Computed values

According to SevenNet-l3i5 (machine-learned potential), ordered Sr$_{0.25}$Ca$_{0.75}$ (space group Pm-3m) has a volume of the unit cell of 181.4 Å³ and a number of atoms in the cell of 4.
According to PBE, B$_2$AsSb (space group P-4m2) has a unit cell volume of 64.14 Å³ and a number of atoms in the cell of 4.
At the r2SCAN level, Ti$_6$TlSn (space group Pm-3) shows a unit cell volume (Z = 1) of 147.2 Å³.
According to MACE-MPA-0 (machine-learned potential), TiC (space group P63mc) has a conventional cell volume (12 atoms) of 134.4 Å³.
At the PBEsol level, Sc$_2$PtAl$_4$Ge$_2$ (space group I4/mmm) shows a conventional cell volume (Z = 2) of 318.0 Å³.
At the r2SCAN level, Zr$_8$N$_7$ (space group P4/mmm) shows a volume of the conventional unit cell of 193.2 Å³, a number of formula units Z of 1 and a volume per atom of 12.88 Å³.
According to r2SCAN, NaAg$_4$As$_2$ (space group R-3m) has a unit-cell volume (hexagonal axes, 21 atoms) of 423.1 Å³.
At the LDA level, 2H-tungsten telluride (space group P6$_3$/mmc) shows a unit-cell volume of 143.4 Å³ and a number of formula units Z of 2.
According to r2SCAN, gold (space group Fm-3m) has a cell volume of 70.16 Å³ and a number of atoms in the cell of 4.
At the Stillinger-Weber (force field) level, ordered HgTe$_{0.75}$S$_{0.25}$ (space group P-43m) shows a volume of the unit cell (8 atoms) of 250.8 Å³ and a volume per atom of 31.35 Å³.
According to r²SCAN+U, BaCuCm2O5 (space group P4/mbm) has a unit cell volume (18 atoms) of 257.9 Å³.
At the r²SCAN+rVV10 level, CrSn$_{24}$Ge$_7$Te$_{32}$ (space group R3m) shows a volume of the conventional unit cell (hexagonal axes, 192 atoms) of 5933 Å³.
At the r²SCAN+rVV10 level, CrRu$_5$Si$_4$ (space group P4/mmm) (remark: not the ground state) shows a volume of the conventional unit cell (Z = 1) of 124.9 Å³.
At the HSE06 level, CoPdGe4 (space group R-3m) shows a cell volume V (hexagonal axes) of 290.5 Å³, a number of formula units Z of 3 and a volume per atom of 16.14 Å³.
According to r²SCAN+rVV10, Cu$_2$ReCl$_6$ (space group P-1) has a unit cell volume (Z = 1) of 187.7 Å³.
At the vdW-DF-cx level, GeSb$_4$Se$_7$ (space group P-3m1) shows a cell volume V of 308.5 Å³ and a number of atoms in the cell of 12.
At the PET-OMat-S (machine-learned potential) level, ZrAgSn$_2$ (space group P4/mmm) shows a volume of the conventional unit cell (Z = 1) of 87.29 Å³.
According to PBEsol, Ti$_2$RuRh (space group Fm-3m) has a unit-cell volume (Z = 4) of 228.3 Å³.
According to PBEsol, GeSi$_8$C (space group R3m) has a unit cell volume (hexagonal axes, 30 atoms) of 549.0 Å³ and a volume per atom of 18.30 Å³.
At the rev-vdW-DF2 level, Ga3NSb2 (space group Immm) shows a unit cell volume of 240.7 Å³ and a number of formula units Z of 2.
According to PBEsol, AuGaSeTe (space group R3m) has a cell volume V (hexagonal axes, 12 atoms) of 327.7 Å³.
At the PET-OMat-S (machine-learned potential) level, BaLa3Sb3S (space group P-6m2) shows a volume of the unit cell (8 atoms) of 320.1 Å³ and a volume per atom of 40.01 Å³.
According to PBEsol, SrZrN$_2$ (space group R-3m) has a unit-cell volume (hexagonal axes, Z = 3) of 171.4 Å³.
According to optB86b-vdW, aluminium iodide (space group P2$_1$/c) has a cell volume (16 atoms) of 649.1 Å³.